Computed values

DFT-LDA run on intermetallic IrAgRuAl9 (space group #99) finished: unit cell volume (Z = 1) = 174.2 Å³
MACE-MPA-0 (machine-learned potential) run on intermetallic TaRuAl (space group #63) finished: unit cell volume (Z = 4) = 189.3 Å³
DFT-LDA run on intermetallic Ni2Sn5 (space group #139) finished: unit cell volume = 572.6 Å³, number of atoms in the cell = 28, volume per atom = 20.45 Å³
PET-MAD-S 1.6 (machine-learned potential) run on niobium germanide (Nb2Ge) (space group #140) finished: unit cell volume (Z = 4) = 204.6 Å³, volume per atom = 17.05 Å³
r²SCAN run on Ta3In (space group P4/mmm) finished: unit cell volume = 74.81 Å³, number of atoms in the cell = 4
HSE run on intermetallic Zn7Al3 (space group #12) finished: unit cell volume = 314.2 Å³, number of formula units Z = 2, volume per atom = 15.71 Å³
HSE06+D3 run on CdAlAsSe (space group #160) finished: unit cell volume (hexagonal axes) = 293.6 Å³, number of atoms in the cell = 12
MACE-MPA-0 (machine-learned potential) run on vanadium tantalum oxide (VTaO4) (space group #109) finished: unit cell volume = 277.5 Å³, number of atoms in the cell = 24
rVV10 run on platinum tin molybdenum sulfide (PtSnMoS6) (space group #149) finished: unit cell volume (9 atoms) = 194.0 Å³
optB88-vdW run on half-Heusler HfNiSn (space group #216) finished: unit cell volume = 227.3 Å³, number of formula units Z = 4
r²SCAN run on CsCl-type CaTe finished: unit cell volume (2 atoms) = 60.38 Å³, volume per atom = 30.19 Å³
HSE run on intermetallic FeAu7 (space group #139) finished: unit cell volume (16 atoms) = 277.2 Å³